DFT results

Q: What does r2SCAN+U give for the calcium manganese fluoride CaMnF4 [P4/nbm] (remark: elastically unstable)?
A: The density is 3.69 g/cm³.

Task: estimate the r2SCAN result for intermetallic Pt9Cu2Ag [P4/mmm].
Answer: colour CIELAB (L*) 88, colour CIELAB (a*) -1, colour CIELAB (b*) 3 and colour CIELAB (C*) 4

Task: estimate the r2SCAN+SOC result for holes in KMo3Se3 [P63/m] (remark: The undoped crystal's own electrons and holes change the coefficient by 10 μV/K or more up to 10²⁰ per cm³ at 300 K, up to 10²⁰ at 600 K and up to 10²⁰ at 900 K, and the second set's often at heavier doping and lower temperature too. Those values, of which some even have their sign reversed, hang on the overlap, and on giving electrons and holes the same relaxation time. r2SCAN can close a real gap. HSE06 gives these bands no gap).
Answer: Seebeck coefficient at 600 K (doping 1e+18 per cm³) -2 μV/K, Seebeck coefficient at 600 K (doping 1e+19 per cm³) -1 μV/K and Seebeck coefficient at 600 K (doping 1e+20 per cm³) -1 μV/K

Q: What does r2SCAN give for intermetallic YHf3Fe8 [R3m]?
A: The states at Fermi level with spin-orbit coupling is 0.50 per eV per atom and the cohesive energy with spin-orbit coupling is 5.08 eV/atom.

Task: estimate the r2SCAN+rVV10 result for a-Se-In-Sn (14 at.% In and 8 at.% Sn, balance Se) (remark: a learned potential made the glass).
Answer: density 4.95 g/cm³

Q: What does r2SCAN give for the magnesium silicide MgSi [Cmcm] (remark: elastically unstable)?
A: The elastic constant (C11) is 86.6 GPa, the elastic constant (C12) is 56.6 GPa, the elastic constant (C13) is 28.0 GPa, the elastic constant (C22) is 111 GPa, the elastic constant (C23) is 33.5 GPa and the elastic constant (C33) is 167 GPa.

Q: What does r2SCAN give for BaLa7Y7HfO24 [P1]?
A: The computed band gap is 4.90 eV.

Task: estimate the r2SCAN shifted to the HSE06 gap result for the bismuth molybdenum oxide Bi2MoO6 [I-42m].
Answer: onset of direct absorption at 1 per μm 3.94 eV, computed onset above band gap 0.05 eV, onset of direct absorption at 10 per μm 4.17 eV, direct absorption at 589 nm 0.00 per μm and efficiency of an ideal solar cell 0.5 μm thick by direct absorption 0.0 %

Task: estimate the r2SCAN+rVV10 result for P63/mmc La(0001) on Fd-3m Si(111).
Answer: shortest distance across 3.15 Å

Task: estimate the r2SCAN+rVV10 result for Fm-3m Ag(110) on Fd-3m ZnGa2O4(110), fit 2.
Answer: shortest distance across 2.25 Å and interface dipole -0.750 eV

Task: estimate the r2SCAN result for ordered Sr0.5Ca0.5Al2O4 [Imm2].
Answer: largest shear thickness coupling k2 7.6 %, largest clamped film e31f 0.87 C/m² and largest harvesting figure 8.1 GPa

Q: What does r2SCAN+SOC give for hole-type charge carriers in tetragonal HfSrO3?
A: The Seebeck coefficient at 300 K (doping 1e+18 per cm³) is 723 μV/K, the Seebeck coefficient at 300 K (doping 1e+19 per cm³) is 525 μV/K, the Seebeck coefficient at 300 K (doping 1e+20 per cm³) is 333 μV/K and the Seebeck coefficient at 300 K (doping 1e+21 per cm³) is 163 μV/K.

Q: What does r2SCAN+rVV10 give for Rb5SiAs3 [Pnma]?
A: The bulk over shear modulus is 1.94, the longitudinal sound speed is 2.96 km/s, the transverse sound speed is 1.64 km/s, the mean sound speed is 1.82 km/s, the Debye temperature is 168 K and the minimum lattice thermal conductivity is 0.33 W/(m K).

Q: What does HISS give for 2H delafossite AlAgO2(10-10) (film thickness 10.0 Å)?
A: The surface ionization energy is 6.28 eV.

Q: What does r2SCAN give for the strontium zirconium oxide SrZrO3 [Pnma]?
A: The band gap's slope at 300 K (by thermal expansion) is -0.11 meV/K, the band gap's zero point shift (by thermal expansion) is -21 meV and the band gap's shift at 300 K (by thermal expansion) is -41 meV.

Task: estimate the r2SCAN+rVV10 result for the cesium gallium sulfide CsGa3S5 [P21/c] (at 600 kelvin).
Answer: cubic forces at classical thermal displacements percent of harmonic 26, four phonon percent of heat carrying phonons scattering 17 and tunnelling percent of conductivity 34

In the lab, ZnSiP2 (I-42d) shows a linear thermal expansion coefficient of 4.4 10⁻⁶/K (chalcopyrite, polycrystal, 298 K) and a linear thermal expansion coefficient of 3.5 10⁻⁶/K (along c, 300 to 1400 K).
Task: estimate the r2SCAN result for chalcopyrite-type ZnSiP2.
Answer: thermal expansion at 300 K (a) 6.6 ppm/K, thermal expansion at 300 K (b) 6.6 ppm/K and thermal expansion at 300 K (c) 3.1 ppm/K

Task: estimate the r2SCAN+rVV10 result for Gd3Te2Se2 [C2/m].
Answer: computed band gap 0.00 eV

Task: estimate the PBEsol result for intermetallic MnFe [P4/nmm].
Answer: density 8.593 g/cm³, mean distance to the nearest neighbour 2.383 Å, lattice constant a 2.754 Å, lattice constant c 5.646 Å and mean distance from the Fe site to its 14 nearest neighbours 2.568 Å

Q: What does r2SCAN give for KPuO2(CO3) [P63/mmc] (at 300 K)?
A: The cubic forces at classical thermal displacements percent of harmonic is 15.

Q: What does r2SCAN shifted to the HSE06 gap give for the niobium rhodium germanide NbRhGe [F-43m]?
A: The refractive index at long wavelengths is 4.30, the electronic permittivity is 18.5, the refractive index at 589 nm is 5.60, the onset of direct absorption at 1 per μm is 1.71 eV, the computed onset above band gap is 0.37 eV and the onset of direct absorption at 10 per μm is 2.09 eV.

Q: What does r2SCAN give for BiBaO2Cl(1 0 1) [Cmcm] (terminated by 0.5 Cl (out of BaBiCl), with O, BaBiCl0.5 (out of BaBiCl) and O beneath, from the bulk band edges)?
A: The surface ionization energy is 5.96 eV.

Q: What does r2SCAN+rVV10 give for Cs3Au3As2 [R-3m]?
A: The volume is 32.3 Å³/atom.

Q: What does WC give for the titanium rhodium zinc germanide TiRh4Zn2Ge [P4/mmm] (-1% equibiaxial strain in (001))?
A: The density of states within about 0.2 eV of the Fermi level is 0.279 states/eV per atom.

Q: What does r2SCAN give for the cesium potassium germanide CsK3Ge9 [I4mm]?
A: The strain at the best match to Si(001) that keeps its symmetry is 0.7 %, the smallest cell that fits Si(001) within 2% is 59 Å², the strain at the best simple match to Si(001) that keeps its symmetry is 0.7 % and the strain at the best simple match to Si(001) is 0.7 %.

Q: What does r2SCAN+rVV10 give for SnLa6Sb2Te3 [C2/m]?
A: The elastic constant (C44) is 61.5 GPa, the elastic constant (C55) is 25.1 GPa, the elastic constant (C66) is 21.2 GPa, the elastic constant (C15) is 19.1 GPa, the elastic constant (C25) is -9.6 GPa and the elastic constant (C35) is -7.5 GPa.

Task: estimate the r2SCAN+rVV10 result for a P-3m1 Ti2O(0001)/P42/nmc Zn3P2(101) junction.
Answer: shortest distance across 2.51 Å and interface dipole 0.31 eV

Q: What does r2SCAN give for Pr2SiO4CN2 [P-1]?
A: The electronic permittivity is 3.75, the ionic permittivity is 8.14, the refractive index is 1.94, the birefringence is 0.264, the reflectance below the gap is 0.102 and the electronic polarisability is 15.6 Å³ per formula unit.

Task: estimate the r2SCAN result for intermetallic Ca2Ni3IrSn4 [P-4m2].
Answer: volume 20.0 Å³/atom

Q: What does HSE06 give for Si on As's site next to Te on As's site in zinc-blende GaAs [F-43m] (remark: shallow levels aren't counted)?
A: The only stable charge is 0 e.

Q: What does r2SCAN give for the calcium platinum titanium oxide Ca4Pt3TiO12 [R-3]?
A: The energy of formation is -2.12 eV/atom.

Q: What does r2SCAN give for the gold silicide Au4Si [I-42m] (-4.5% [110] uniaxial strain)?
A: The mean transverse strain is 1.869 %.